Calculated properties

r²SCAN predicts that Sc2MgAu2 (P4/mbm) has a DOS(EF) (with SOC) of 0.70 per eV per atom.
r2SCAN+rVV10 gives HgSbP (P3m1, No. 156) a DOS(EF) (with SOC) of 0.26 per eV per atom.
r²SCAN predicts that the yttrium zirconium tantalum nitride YZrTaN3 (P21/m, No. 11) has a DOS(EF) (with SOC) of 0.26 per eV per atom and an E_coh (SOC) of 6.98 eV/atom.
r²SCAN gives intermetallic Ca2Pt3InGa4 (P-4m2, No. 115) a DOS(EF) (with SOC) of 0.42 per eV per atom.
r2SCAN+rVV10 predicts that As10Te3 (R-3m, No. 166) has a DOS(EF) (with SOC) of 0.09 per eV per atom.
r²SCAN gives BaAu4Al (C2/m) a DOS(EF) (with SOC) of 0.31 per eV per atom.
r²SCAN predicts that intermetallic Ni2Pt6Ga (C2/m, No. 12) has a DOS(EF) (with SOC) of 0.66 per eV per atom.
r²SCAN predicts that intermetallic TaAgAu (P4/nmm, No. 129) has a DOS(EF) (with SOC) of 0.36 per eV per atom.
r²SCAN gives intermetallic HfCo5Al4 (P4/mmm, No. 123) a DOS(EF) (with SOC) of 0.26 per eV per atom and an E_coh (SOC) of 4.82 eV/atom.
r²SCAN predicts that the platinum tin antimonide PtSnSb (P21/c, No. 14) has a DOS(EF) (with SOC) of 0.32 per eV per atom.
r2SCAN+rVV10 gives Y8Sb3PTe4 (R-3m, No. 166) a DOS(EF) (with SOC) of 0.44 per eV per atom.
r²SCAN gives intermetallic CrRhPt (C2/m, No. 12) a DOS(EF) (with SOC) of 0.65 per eV per atom and an E_coh (SOC) of 4.91 eV/atom.